Computed values

DFT (PBEsol) predicts that ordered Si₀.₅Sn₀.₅ (Cm) has a unit cell volume (24 atoms) of 641.8 Å³ and a volume per atom of 26.74 Å³. r2SCAN+rVV10 gives Cs₂Pa(O₂)F₅ (C2/c) a unit cell volume (40 atoms) of 736.0 Å³ and a volume per atom of 18.40 Å³. r2SCAN+rVV10 predicts that CsKAgSbCl6 (F-43m) has a unit cell volume (40 atoms) of 1176 Å³. vdW-DF3-opt2 gives Rb2Na2AuBr2Cl (P2/m) a unit cell volume (Z = 1) of 266.8 Å³ and a volume per atom of 33.35 Å³. PBE+U predicts that PbCoF₅ (P2₁/c) has a unit cell volume of 456.7 Å³, a number of formula units Z of 4 and a volume per atom of 16.31 Å³. DFT (PBEsol) predicts that MoPd (Pmma) has a unit cell volume of 58.76 Å³ and a number of formula units Z of 2. TM predicts that Heusler MgNi₂In has a unit cell volume (16 atoms) of 226.0 Å³. PET-MAD-S 1.6 (machine-learned potential) gives body-centered cubic K a unit cell volume of 150.8 Å³, a number of atoms in the cell of 2 and a volume per atom of 75.40 Å³. r2SCAN+rVV10 gives (H3O)2NaAl3F12 (Pmna) a unit cell volume (Z = 2) of 493.4 Å³. DFT (LDA) gives MoSi2-type Ti₂Pd (I4/mmm) a unit cell volume of 90.58 Å³, a number of formula units Z of 2 and a volume per atom of 15.10 Å³. DFT (r2SCAN) predicts that InHCl (I4/mmm) has a unit cell volume of 324.8 Å³ and a number of atoms in the cell of 12. MACE-MPA-0 (machine-learned potential) gives ScSbSeTe₂ (Imm2) a unit cell volume (20 atoms) of 579.8 Å³. DFT (r2SCAN) gives KBaPO₄ (Pnma) a unit cell volume of 436.8 Å³ and a number of atoms in the cell of 28. DFT (PBE) predicts that V₃Mn₃GeSi₂ (Ima2) has a unit cell volume of 457.2 Å³ and a number of atoms in the cell of 36. DFT (r2SCAN) gives LaAuAs2 (Amm2) a unit cell volume (32 atoms) of 730.6 Å³. DFT (r2SCAN) predicts that Lu2AgC (R-3m) has a unit cell volume (hexagonal axes, Z = 3) of 230.7 Å³.